Calculated properties

crystal; symmetry; method; dNN(V–O) [Å]; dNN(Ti–O) [Å]
Ti2VO6; Pnnm; r2SCAN+U; 1.81; 1.88